Calculated properties

| crystal | space group | case | method | remark | result |
|---|---|---|---|---|---|
| tetragonal Hg6 S3 Se2 Te1 | #115 | - | PBEsol | metallic, and in good metals electrons carry most of the heat; the lattice part leaves out scattering by electrons, so may be too high | lowest optical phonon frequency at Γ (imaginary shown as negative) 13.02 cm⁻¹; lattice thermal conductivity at room temperature, averaged over x, y and z 0.469 W/(m·K); κ_L perpendicular to c at room temperature 0.517 W/(m·K); c-axis phonon thermal conductivity κ_ph at room temperature 0.373 W/(m·K); κ_l,avg (300 K, no isotope scattering) 0.471 W/(m·K) |
| monoclinic Cd1 Hg1 S1 Se3 Zn2 | #8 | -0.75% biaxial strain in the (001) plane | PET-OMat-S (machine-learned potential) | - | lowest optical phonon frequency at Γ (imaginary shown as negative) 26.50 cm⁻¹ |